DFT results

LiTlTcCl6 (P-31c) was studied in r2SCAN+rVV10, where its nearest-neighbour bond length d(Tc–Cl) equals 2.36 Å, its nearest-neighbour bond length d(Li–Cl) equals 2.52 Å and its nearest-neighbour bond length d(Tl–Cl) equals 3.12 Å. Bi2Gd2Cs2S (I4/mmm, No. 139) was studied in r2SCAN+rVV10, where its nearest-neighbour bond length d(Gd–S) equals 2.67 Å, its nearest-neighbour bond length d(Gd–Bi) equals 3.36 Å and its nearest-neighbour bond length d(Cs–S) equals 3.56 Å. V2Se3 (P-1) was studied in r2SCAN, where its nearest-neighbour bond length d(V–Se) equals 2.45 Å. NiN2S2 (C2/m) was studied in r2SCAN+rVV10, where its nearest-neighbour N–N distance equals 1.09 Å and its nearest-neighbour bond length d(Ni–S) equals 2.25 Å.